(11-20)-oriented Li6MgGa2 surface [R-3m] by r2SCAN meta-GGA → specific surface energy 0.63 J/m^2
(1 0 2)-oriented CuBe2GaS4 surface [I-42m] by r2SCAN meta-GGA → specific surface energy 0.62 J/m^2
(1 0 0)-oriented Ba2NdMoO6 surface [P-1], terminated by half a plane of Nd, with O beneath by r2SCAN+U (remark: The ionisation energy lies outside the usual range, so it may be wrong) → specific surface energy 1.20 J/m^2
(1 0 0)-oriented rock salt MnSe surface by r2SCAN+U → specific surface energy 0.38 J/m^2
(1 1 0)-oriented InGa16Al15As32 surface [I-42m] by r2SCAN meta-GGA → specific surface energy 0.77 J/m^2
ZrBe8Sn7As12P4 [P1], (2-10) surface by r2SCAN meta-GGA (remark: may be polar) → specific surface energy 0.90 J/m^2
KPtGa6 [P4/nmm], (103) surface by r2SCAN meta-GGA → specific surface energy 0.79 J/m^2
(1 0 1)-oriented CaSeO4 surface [I41/a], Ca-terminated, with O beneath by r2SCAN meta-GGA → specific surface energy 0.65 J/m^2